Computed values

Q: What does MS0 give for half-Heusler AuCaBi?
A: The unit cell volume (12 atoms) is 326.2 Å³.

Q: What does LDA give for trigonal RbLiZrF6 (#149)?
A: The cell volume is 141.7 Å³ and the number of atoms in the cell is 9.

Task: estimate the PBEsol result for tetragonal Sc6CoNi3Zn2 (#107).
Answer: volume of the unit cell (24 atoms) 383.6 Å³

Q: What does PBE give for In2O (Pn-3m)?
A: The volume of the conventional unit cell (Z = 2) is 139.4 Å³ and the volume per atom is 23.23 Å³.

Q: What does r²SCAN give for rhombohedral Ba3Sb2O8 (#166)?
A: The conventional cell volume (hexagonal axes) is 684.5 Å³ and the number of formula units Z is 3.

Task: estimate the PBEsol result for YRu2Ga3 (P6/mmm).
Answer: unit-cell volume (6 atoms) 100.0 Å³ and volume per atom 16.67 Å³

Q: What does r²SCAN give for YNi2Al5 (I4/mmm)?
A: The cell volume (16 atoms) is 248.5 Å³.

Task: estimate the PBE+D3(BJ) result for trigonal WVS2Se2 (#156).
Answer: unit cell volume 109.1 Å³ and number of atoms in the cell 6

Task: estimate the SevenNet-0 (machine-learned potential) result for Ag2CdSiSe2Te2 (Fmm2).
Answer: unit cell volume (Z = 4) 940.3 Å³

Q: What does r²SCAN give for orthorhombic BaLa3Al4Ge2 (#38)?
A: The volume of the conventional unit cell (20 atoms) is 546.4 Å³.

Q: What does r²SCAN give for trigonal CdRhIO6 (#163)?
A: The unit-cell volume is 223.2 Å³ and the number of atoms in the cell is 18.

Q: What does PET-OMat-S (machine-learned potential) give for tetragonal ordered Pb2Sn0.25Si0.25Ge0.5 (#139)?
A: The conventional cell volume (24 atoms) is 788.9 Å³.

Task: estimate the PBEsol result for trigonal NiIr2 (#164).
Answer: conventional cell volume 39.08 Å³, number of formula units Z 1 and volume per atom 13.03 Å³

Q: What does PBEsol give for orthorhombic NbFeP (#62)?
A: The unit cell volume (Z = 4) is 148.9 Å³ and the volume per atom is 12.41 Å³.

Task: estimate the MS0 result for rhombohedral Li2NaInCl6 (#146).
Answer: unit cell volume (hexagonal axes) 656.8 Å³ and number of formula units Z 3

Q: What does r²SCAN give for wurtzite ZnO (#186)?
A: The volume of the unit cell is 47.56 Å³ and the number of formula units Z is 2.

Q: What does PBEsol give for tetragonal ZrAu4 (#87)?
A: The unit-cell volume is 175.5 Å³, the number of atoms in the cell is 10 and the volume per atom is 17.55 Å³.

Task: estimate the SCAN+rVV10 result for Sr2RuS4 (I4/mmm).
Answer: unit cell volume (14 atoms) 315.0 Å³

Q: What does r²SCAN give for monoclinic RhVO4 (#9)?
A: The volume of the unit cell (Z = 4) is 247.9 Å³ and the volume per atom is 10.33 Å³.

Task: estimate the PET-OMat-S (machine-learned potential) result for monoclinic TiPdSi2 (#11).
Answer: volume of the conventional unit cell (8 atoms) 121.2 Å³ and volume per atom 15.15 Å³

Task: estimate the r²SCAN result for cubic Zr2Rh6B (#225).
Answer: unit cell volume 514.8 Å³ and number of atoms in the cell 36

Q: What does HISS give for cubic CrCu3Se4 (#215)?
A: The conventional cell volume (8 atoms) is 184.1 Å³.

Task: estimate the BLYP+D3 result for hexagonal ordered Cs0.5Rb0.5MgBr1.5I1.5 (#187).
Answer: volume of the unit cell (10 atoms) 385.0 Å³

Q: What does PBEsol give for cubic NiPd7Cu4Sn4 (#215)?
A: The volume of the unit cell (Z = 1) is 237.9 Å³ and the volume per atom is 14.87 Å³.